DFT results

[rev-vdW-DF2] Ga4P (P-43m): cell volume = 103.3 Å³, number of atoms in the cell = 5, volume per atom = 20.67 Å³
[r²SCAN] CsO3 (P21/m): cell volume = 162.7 Å³, number of atoms in the cell = 8
[PET-MAD-S 1.6 (machine-learned potential)] BaCaTi2O6 (P4/mmm, #123): cell volume = 120.6 Å³, number of atoms in the cell = 10, volume per atom = 12.06 Å³
[GGA-PBEsol] BaS (F-43m): cell volume = 335.7 Å³, number of atoms in the cell = 8, volume per atom = 41.96 Å³
[GGA-PBEsol] Sc2InGa3N6 (P-3m1, #164): cell volume (Z = 1) = 126.3 Å³
[r²SCAN] cinnabar-type HgTe: cell volume = 196.4 Å³, number of formula units Z = 3
[GGA-PBE] Cd2BiAsS6 (P-31m, #162): cell volume = 258.4 Å³, number of formula units Z = 1
[AM05] Li2BeF4 (R-3, #148): cell volume (hexagonal axes) = 1402 Å³, number of formula units Z = 18
[r2SCAN+D4] PtTe (R-3m, #166): cell volume (hexagonal axes) = 287.3 Å³, number of formula units Z = 6, volume per atom = 23.94 Å³
[GGA-PBEsol] Sr2Cu3Sn (R-3m, #166): cell volume (hexagonal axes, 18 atoms) = 373.8 Å³
[HSEsol] Na2Ga2GeS6 (Fdd2, #43): cell volume (88 atoms) = 2045 Å³
[PBEsol+D3(BJ)] BaSrAsBr (R3m, #160): cell volume (hexagonal axes) = 392.1 Å³, number of atoms in the cell = 12, volume per atom = 32.68 Å³
[r²SCAN] ZrBeC (P-6m2, #187): cell volume = 31.23 Å³, number of formula units Z = 1, volume per atom = 10.41 Å³
[r2SCAN+rVV10] Gd3Pd4Si4 (Immm, #71): cell volume (Z = 2) = 410.5 Å³, volume per atom = 18.66 Å³
[r2SCAN+rVV10] Cr2TcSe4 (C2/m, #12): cell volume (Z = 2) = 264.6 Å³, volume per atom = 18.90 Å³
[r2SCAN+U] K2BaCu(NO2)6 (Fmmm): cell volume = 1273 Å³, number of formula units Z = 4, volume per atom = 14.47 Å³